First-principles data

Q: What does DFT (r2SCAN) give for a pair made of oxygen substituting for carbon and sulfur substituting for carbon in 4H-SiC (remark: O_C–S_C(+4) may not be converged)?
A: The lowest energy found at a separation of 4.35 Å relative to the nearest-neighbor pair (charge state +4) is -0.50 eV and the lowest energy found at a separation of 4.36 Å relative to the nearest-neighbor pair (charge state +4) is -0.48 eV.